DFT results

compound	space group	case	functional	result	observed
V2Ta4C3N3	P3m1	on the lattice of V2W4C3N3	PBEsol+DMFT	largest lasting moment of a d shell in the paramagnet 0.234 μB; largest instantaneous moment of a d shell 1.737 μB; mass enhancement of the quasiparticles 1.111	-
Tl3PrDy2Te6	C2/m	-	r2SCAN+rVV10	hole mass (normal to the ab plane) 0.17 m_e; hole mass (along b) 0.26 m_e; hole mass (along a) 0.26 m_e	-
C14H8I2	C2/c	-	r2SCAN+rVV10	nearest neighbours (C–H) 1.08 Å; nearest neighbours (C–C) 1.37 Å; nearest neighbours (C–I) 2.11 Å	-
BiSF	Pnma	-	r2SCAN+rVV10	formation energy -1.4 eV per atom	-
CsAuSe	Cmcm	-	HSE	calculated least direct gap 2.87 eV; calculated band gap with spin-orbit coupling 2.48 eV; calculated least direct gap with spin-orbit coupling 2.77 eV	-
Ag2SiS3	P21/c	-	r2SCAN's bands fitted to HSE06's (with spin-orbit coupling)	band gap of the bands used, in HSE06 with spin-orbit coupling 2.51 eV	-
Li3Sc2VO6	P-1	-	r2SCAN+U	distance to the next valence band of its spin 0.00 eV	-
vanadium(IV) sulfide	R3m	-	rVV10	density of states within about 0.2 eV of the Fermi level 0.491 states/eV per atom; mean Fermi velocity 1.567 10⁵ m/s; spin polarisation near the Fermi level -63.25 %; largest spin moment on one atom 0.783 μB	-
Y3Bi2Se	Immm	-	r2SCAN+rVV10	field gradient Vzz (Bi) -1.55 ×10²¹ V/m²; field gradient's asymmetry (Bi) 0.10; quadrupole coupling size (Bi) 15.8 MHz; highest NQR line (Bi) 2.63 MHz; field gradient Vzz (Se) -2.72 ×10²¹ V/m²; field gradient's asymmetry (Se) 0.08	-
TaNbFe	Ima2	-	r²SCAN	formation energy 0.0 eV per atom	-
KAuS5	Ibam	point defect As_S, site 16k at 0.21 0.18 0.11, in the growth that favours it most	r2SCAN with HSE06 band edges	formation energy with Fermi level in mid gap 1.17 eV	-
niobium digermanide	I4/mmm	-	r²SCAN	formation energy -0.2 eV per atom	NbGe2 (hexagonal, P6222): formation enthalpy -87.1 kJ/mol (298 K, derived from disproportionation temperature and thermodynamic data)